DFT results

* triclinic Tl₃SbS₄ in P1̄: HSE06 high-frequency relative permittivity 7.11, refractive index (RI) 2.67, birefringence δ 0.069, sub-gap reflectivity R 0.207, electronic polarisability 35.3 Å³ per formula unit